Values from experiment

## Li8PuO6 (hexagonal, R-3, hexagonal axes, 45 atoms per cell)
Measured results
volume of the unit cell: 439.4 Å³